* Bi3Sb [Pm]: PET-OMat-S (machine-learned potential) unit-cell volume 142.4 Å³, number of atoms in the cell 4
* Li3Al2GaO6 [Cm]: r2SCAN meta-GGA conventional cell volume 245.8 Å³, number of atoms in the cell 24
* Mo3VTe2Se6 [Pm]: DFT-LDA cell volume 245.3 Å³, number of formula units Z 1
* bismuth niobate [P2/c]: r²SCAN+rVV10 unit cell volume (12 atoms) 156.7 Å³
* TiPBr [P3m1]: rVV10 cell volume 67.45 Å³, number of formula units Z 1, volume per atom 22.48 Å³
* Ca2CuInGeAs [P21/m]: r2SCAN meta-GGA unit cell volume 260.9 Å³, number of formula units Z 2, volume per atom 21.74 Å³
* germanium nitride [I-43d]: DFT-LDA unit-cell volume 304.7 Å³, number of atoms in the cell 28, volume per atom 10.88 Å³
* PdCu [C2/m]: DFT (PBEsol) unit cell volume 104.1 Å³, number of atoms in the cell 8